Calculated properties

When tetragonal Ti3Cu2 (space group I4/mmm) is calculated with BLYP, the density of electronic states g(E) within roughly 0.2 eV on either side of the Fermi level is 1.153 states/eV per atom.